Calculated properties

* bismuth disulfide in C2/m: PET-OMat-S (machine-learned potential) conventional cell volume 605.9 Å³, number of formula units Z 8
* CoVI6 in C2/m: r²SCAN+U+rVV10 conventional cell volume 545.9 Å³, number of formula units Z 2
* Al2Ga2N3P in Cm: r²SCAN+D3(BJ)-ATM cell volume V 204.9 Å³, number of formula units Z 2, volume per atom 12.81 Å³
* Na2CdSnS4 in I-4: DFT-r2SCAN cell volume V 427.5 Å³, number of formula units Z 2
* In2AlP3 in I-4m2: GFN1-xTB (tight binding) cell volume V 294.7 Å³, number of atoms in the cell 12, volume per atom 24.56 Å³
* Mo3Ni20B6 in C2/m: DFT-r2SCAN unit-cell volume 574.8 Å³, number of atoms in the cell 58
* YNb2Ge2 in I4/mmm: rSCAN conventional cell volume 196.5 Å³, number of formula units Z 2
* SnOsSe in Pmn21: r²SCAN+rVV10 unit cell volume 117.7 Å³, number of atoms in the cell 6
* Mn13Si11N24 in P-4: DFT-r2SCAN unit cell volume 509.3 Å³, number of formula units Z 1
* Cs2NaBP2 in C2/m: r²SCAN+rVV10 cell volume V (24 atoms) 748.8 Å³
* Pb2Zr7O16 in R-3: MACE-MPA-0 (machine-learned potential) cell volume (hexagonal axes, 75 atoms) 1000 Å³, volume per atom 13.34 Å³
* RhNi3Al4 in P4/mmm: DFT-PBEsol cell volume (8 atoms) 97.07 Å³